First-principles data

NbO(AsO4) (P4/n), O vacancy, site 2c at 0.25 0.25 0.73 by r²SCAN with HSE06 band edges (remark: further charges may be stable) => no-phonon line energy for hole trapping by the defect in charge state +1 3.90 eV, relaxation energy E_rel (hole capture, initial charge +1) 0.69 eV, mean phonon energy Eph for capture of a hole by the +1 charge state 96 meV, lower-bound estimate of the Huang–Rhys parameter S for hole trapping in charge state +1 7.2, classical NMP hole-capture barrier (initial charge state +1) 3.74 eV, peak photon energy emitted if hole capture by the +1 charge state is radiative 3.21 eV
silver cobalt aluminum fluoride (Ag2CoAlF7) (P-1) by r²SCAN+U => elastic constant C24 0.5 GPa, elastic constant C25 3.3 GPa, elastic constant C26 -7.1 GPa, elastic constant C34 -7.0 GPa, elastic constant C35 6.6 GPa, elastic constant C36 -6.7 GPa
rock-salt zirconium nitride, -1.2% uniaxial strain along [001] by DFT-r2SCAN => bulk resistivity at room temperature 13.9 micro-ohm cm [experiment: unstrained ZrN (rock-salt, Fm-3m): resistivity 13.6 μΩ cm (bulk, approximate)]
barium zincate (P3_121), Zn vacancy (V_Zn) by r²SCAN with HSE06 band edges (remark: further charges may be stable) => 0–0 transition energy for electron capture starting from charge state -1 2.53 eV, lattice relaxation energy for electron capture by the -1 charge state 0.83 eV, mean phonon energy of the q → q − 1 electron-capture transition with q = -1 45 meV, lower bound to the Huang-Rhys S factor for electron capture at a centre in charge state -1 18.4, configuration-coordinate crossing-point barrier for electron capture by the -1 charge state 0.87 eV, photoluminescence peak energy for radiative recombination of a conduction-band electron with the defect in charge state -1 1.70 eV
MoF3 (Pm-3m) by r²SCAN+U => maximum on-site magnetic moment 1.74 Bohr magnetons, μ_0M_s 0.00 T, ferromagnetic stabilization energy relative to the lowest competing magnetic order -91 meV per magnetic atom [experiment: MoF3 (rhombohedral VF3 type, R-3c): ordered moment 3 μB (for Mo, approximate, neutron diffraction)]
YIrH6 (R-3m) by rVV10 => directionally averaged hole effective mass (harmonic mean) 0.309 mₑ, Voigt–Reuss–Hill shear modulus 44.00 GPa, polycrystalline Young's modulus (Hill) 112.0 GPa, C11 161.2 GPa, C12 45.91 GPa
sodium gold sulfide (NaAuS2) (C2/m) by vdW-DF => formation energy per atom -0.59 eV per atom
MgHg4Se5 (I-4m2) by DFT-PBEsol (remark: without LO-TO splitting) => highest phonon wavenumber at q = 0 (without LO–TO splitting) 279 cm-1
anatase titanium dioxide (I4_1/amd), +2% biaxial strain in the (100) plane by GFN1-xTB (tight binding) => calculated Eg 1.68 eV [experiment: unstrained TiO2 (anatase, I41/amd): band gap 3.2 eV (bulk)]
intermetallic Y2ZnBi4 (P-4m2) by r²SCAN+rVV10 => principal EFG component Vzz at the Y site -0.92 ×10²¹ V/m², ηQ(Y) 0.52, principal EFG component Vzz at the Zn site 1.70 ×10²¹ V/m², ηQ(Zn) 0.00, Zn NQCC (absolute value) 5.03 MHz, max. NQR freq. (Zn) 1.51 MHz
Mn3Sb4(N2H4)2(OH)2S8 (P-1) by r²SCAN+rVV10 => heat capacity per unit mass at constant volume and 298 K 0.500 kJ/(kg K)
GeIrSe (P2_1) by DFT-r2SCAN (remark: without LO-TO splitting) => highest phonon wavenumber at q = 0 (without LO–TO splitting) 309 cm-1
CuBO2 (I-42d) by DFT-HSE06 => calculated smallest direct gap 3.10 eV
Li2SnSe3 (Cc) by r²SCAN + spin-orbit coupling => undoped Seebeck coefficient along the best-conducting direction at 900 K -463 uV/K, zero-doping Seebeck coefficient at 900 K in the second most conductive principal direction -482 uV/K, Seebeck coefficient α without doping (third most conductive axis, T = 900 K) -399 uV/K
indium tin selenide (In2SnSe5) (P1) by r²SCAN+rVV10 and r²SCAN => largest squared electromechanical coupling factor for thickness-shear vibration 5.5 %, max. e31,f (clamped film) 0.48 C/m², maximum thin-film energy harvesting figure of merit 2.0 GPa
thallium chromium fluoride (TlCrF4) (C2/c) by r²SCAN+U => bulk modulus K 45 GPa